{"formula": "Fe6Ge6Zr", "sg": "P6/mmm, No. 191", "xc": "r²SCAN", "remark": "without LO-TO splitting", "highest Γ-point phonon frequency [cm-1]": 323}
{"formula": "SmCo3B", "sg": "Pm-3m", "case": "on the lattice of SmRh3B", "xc": "WC", "remark": "doubtful", "total magnetic moment per atom [μB per atom]": 0.8}
{"formula": "Ba2Cr2Cu2S5Te", "sg": "Pm, No. 6", "xc": "WC", "total magnetic moment per atom [μB per atom]": 0.5}
{"formula": "Cl6LiNaZn2", "sg": "C2/c, No. 15", "xc": "r2SCAN+rVV10", "formation enthalpy [eV per atom]": -1.7}
{"formula": "Cs2ZnP2Se6", "sg": "P-1", "xc": "r2SCAN+rVV10", "24 component of the elastic stiffness tensor in Voigt notation [GPa]": -2.8, "25 component of the elastic stiffness tensor in Voigt notation [GPa]": -1.5, "26 component of the elastic stiffness tensor in Voigt notation [GPa]": -2.3, "34 component of the elastic stiffness tensor in Voigt notation [GPa]": -4.0, "35 component of the elastic stiffness tensor in Voigt notation [GPa]": -2.3, "36 component of the elastic stiffness tensor in Voigt notation [GPa]": 1.5}
{"formula": "Ti(0001) grown on GeAsSe(001)", "xc": "r2SCAN+rVV10", "remark": "this method failed a lab check: work of separation", "interfacial work of separation [J/m2]": 2.42}
{"formula": "GeInNi", "sg": "F-43m, No. 216", "xc": "LAK", "mean atomic volume [Å^3/atom]": 18}
{"formula": "Au2CaSrZn2", "sg": "P-3m1, No. 164", "xc": "r²SCAN", "⟨V_Bader⟩(Sr) [Å3]": 20.2, "⟨V_Bader⟩(Ca) [Å3]": 13.7, "⟨V_Bader⟩(Au) [Å3]": 32.9, "⟨V_Bader⟩(Zn) [Å3]": 20.4}